According to r²SCAN+rVV10, Bi$_3$SbTe$_6$ (R-3m) (T = 300 K) has a phonon frequency at which cumulative κ$_{lat}$ reaches 50% of the total of 21 cm⁻¹ and a phonon frequency at which cumulative κ$_{lat}$ reaches 90% of the total of 60 cm⁻¹. According to r²SCAN+U, TiTaO4 (I41md) (at 600 K) has a phonon frequency at which cumulative κ$_{lat}$ reaches 50% of the total of 69 cm⁻¹ and a phonon frequency at which cumulative κ$_{lat}$ reaches 90% of the total of 241 cm⁻¹. At the r2SCAN meta-GGA level, NaP4N7 (C2/c) (at 600 K) shows a phonon frequency at which cumulative κ$_{lat}$ reaches 50% of the total of 98 cm⁻¹ and a phonon frequency at which cumulative κ$_{lat}$ reaches 90% of the total of 417 cm⁻¹. According to r2SCAN meta-GGA, In2Ga4O9 (P-3c1) (at 600 K) has a phonon frequency at which cumulative κ$_{lat}$ reaches 50% of the total of 71 cm⁻¹ and a phonon frequency at which cumulative κ$_{lat}$ reaches 90% of the total of 188 cm⁻¹. At the r²SCAN+rVV10 level, BaSr$_2$S$_3$ (P-3m1) (T = 600 K) shows a phonon frequency at which cumulative κ$_{lat}$ reaches 50% of the total of 50 cm⁻¹ and a phonon frequency at which cumulative κ$_{lat}$ reaches 90% of the total of 122 cm⁻¹. At the r²SCAN+rVV10 level, HgIn$_4$P$_4$S (R3m) (T = 300 K) shows a phonon frequency at which cumulative κ$_{lat}$ reaches 50% of the total of 67 cm⁻¹ and a phonon frequency at which cumulative κ$_{lat}$ reaches 90% of the total of 131 cm⁻¹. According to r2SCAN meta-GGA, Ho$_2$Be$_2$SiO$_7$ (P-42$_1$m) (T = 600 K) has a phonon frequency at which cumulative κ$_{lat}$ reaches 50% of the total of 56 cm⁻¹ and a phonon frequency at which cumulative κ$_{lat}$ reaches 90% of the total of 334 cm⁻¹. According to r²SCAN+U, CaV(CO$_3$)$_2$ (R-3) (T = 600 K) has a phonon frequency at which cumulative κ$_{lat}$ reaches 50% of the total of 83 cm⁻¹ and a phonon frequency at which cumulative κ$_{lat}$ reaches 90% of the total of 213 cm⁻¹. According to r²SCAN+U, CrWO$_3$ (P2$_1$/c) (T = 600 K) has a phonon frequency at which cumulative κ$_{lat}$ reaches 50% of the total of 66 cm⁻¹ and a phonon frequency at which cumulative κ$_{lat}$ reaches 90% of the total of 133 cm⁻¹. According to r2SCAN meta-GGA, LaBiO$_3$ (R3c) (T = 300 K) has a phonon frequency at which cumulative κ$_{lat}$ reaches 50% of the total of 39 cm⁻¹ and a phonon frequency at which cumulative κ$_{lat}$ reaches 90% of the total of 152 cm⁻¹. At the r²SCAN+rVV10 level, Ba$_2$ZrTe$_2$S$_2$ (I4/mmm) (T = 300 K) shows a phonon frequency at which cumulative κ$_{lat}$ reaches 50% of the total of 55 cm⁻¹ and a phonon frequency at which cumulative κ$_{lat}$ reaches 90% of the total of 182 cm⁻¹. According to r²SCAN+U, Ca$_3$FeRhO$_6$ (R-3c) (T = 300 K) has a phonon frequency at which cumulative κ$_{lat}$ reaches 50% of the total of 90 cm⁻¹ and a phonon frequency at which cumulative κ$_{lat}$ reaches 90% of the total of 266 cm⁻¹.